Calculated properties

## orthorhombic thulium rhenium carbide Tm2ReC2 (space group No. 62)
DFT-r2SCAN results
volume: 16 Å³/atom

## high-pressure monoclinic NbS3
r2SCAN+rVV10 results
mean phonon frequency (Nb): 208 cm-1
mean phonon frequency (S): 277 cm-1

## P6_3/mmc C(0001) contact to Fm-3m Rb2Te(111)
r2SCAN+rVV10 with HSE06 band edges results
remark: this method failed a lab check: a barrier's change between two metals on one substrate
electron barrier: 2.25 eV
hole barrier: 0.271 eV

## rhombohedral potassium sodium bismuth chloride KNa2BiCl6 (space group No. 146)
r2SCAN+rVV10 shifted to the HSE06 gap results
onset of direct absorption at 1 per μm: 5.13 eV
theoretical onset above band gap: 0.05 eV
onset of direct absorption at 10 per μm: 5.26 eV
direct absorption at 589 nm: 0.00 per μm
efficiency of an ideal solar cell 0.5 μm thick by direct absorption: 0.0 %

## monoclinic LaAg(CO3)2 (space group No. 15), free holes
HSE06 + spin-orbit coupling results
remark: The holes are so heavy that they may hop rather than move in bands, which the calculation assumes
Seebeck coefficient at 900 K (doping 1e+18 per cm³): 831 μV/K
Seebeck coefficient at 900 K (doping 1e+19 per cm³): 632 μV/K
Seebeck coefficient at 900 K (doping 1e+20 per cm³): 433 μV/K
Seebeck coefficient at 900 K (doping 1e+21 per cm³): 230 μV/K

## monoclinic BaY2Si2S8 (space group No. 9)
DFT-r2SCAN results
field gradient Vzz (Ba): 5.78 ×10²¹ V/m²
field gradient's asymmetry (Ba): 0.49
quadrupole coupling size (Ba): 33.0 MHz
highest NQR line (Ba): 17.1 MHz

## K3Ag3P2 (space group R-3m)
DFT-HSE06 results
theoretical band gap: 1.7 eV

## monoclinic barium palladium indium germanide Ba2Pd6InGe (space group No. 12)
DFT-r2SCAN results
states at the Fermi level: 0.36 per eV per atom

## rhombohedral barium lanthanum oxide Ba3La4O9 (space group No. 146)
DFT-r2SCAN results
volume: 20 Å³/atom

## tetragonal calcium gold silicide CaAu2Si2 (space group No. 139)
DFT-r2SCAN results
resistivity rise at 300 K: 0.36 % per K
resistivity at 77 K: 2.4 μΩ cm
resistivity of 8nm wire along best of three axes at 300 K: 26 μΩ cm
current weighted mean free path at 300 K: 11 nm
Drude lifetime at 300 K: 11 fs
electronic thermal conductivity by Wiedemann Franz at 300 K: 54 W/(m K)

## orthorhombic Sr3Pt3Zn2 intermetallic (space group No. 63)
DFT-r2SCAN results
resistivity times mean free path along worst axis: 43.1 ×10⁻¹⁶ Ω m²

## orthorhombic barium lutetium oxide BaLu2O4 (space group No. 62), fluorine incorporated on the oxygen sublattice, 4c (0.39, 0.25, 0.52)
r2SCAN with HSE06 band edges results
remark: further charges may be stable
transition level above valence band (+1/0): 4.67 eV
transition level below conduction band (+1/0): 0.03 eV

## triclinic VO[BO2(OH)2] (space group No. 2)
r2SCAN+U+rVV10 results
theoretical least direct gap: 2.72 eV

## orthorhombic lanthanum nickel germanide La3Ni4Ge4 (space group No. 71)
DFT-r2SCAN results
electrons per atom (filled shells, Ge 4s): 1.4
band centre from the Fermi level (filled shells, Ge 4s): -8.72 eV
electrons per atom (filled shells, Ge 4p): 3.1
band centre from the Fermi level (filled shells, Ge 4p): -2.73 eV

## orthorhombic MnFe4Pt3Pd4 intermetallic (space group No. 47)
MACE-MPA-0 (machine-learned potential) results
remark: not the ground state
lowest optical phonon at the zone centre (negative if imaginary): 61.83 cm⁻¹

## tetragonal lanthanum iridium gold germanide La2IrAu3Ge4 (space group No. 99)
PBEsol + spin-orbit coupling results
resistivity rise at 300 K: 0.35 % per K
resistivity at 77 K: 6.3 μΩ cm
resistivity of 8nm wire along best of three axes at 300 K: 40 μΩ cm
current weighted mean free path at 300 K: 6.4 nm
Drude lifetime at 300 K: 9.3 fs
electronic thermal conductivity by Wiedemann Franz at 300 K: 24 W/(m K)